First-principles data

Cs2PbSnBr2Cl4 (I4/mmm); PET-MAD-S 1.6 (machine-learned potential); unit-cell volume (Z = 2) 744.6 Å³; volume per atom 37.23 Å³
Ag (silver) (R-3m); SCC-DFTB (tight binding); unit-cell volume (hexagonal axes) 173.4 Å³; number of atoms in the cell 9; volume per atom 19.26 Å³
HgMgSeTe (R3m); PET-OMAD-S (machine-learned potential); unit-cell volume (hexagonal axes, 12 atoms) 365.9 Å³; volume per atom 30.49 Å³
TiZr2Ba3O9 (P4/mmm); r²SCAN; unit-cell volume 213.2 Å³; number of formula units Z 1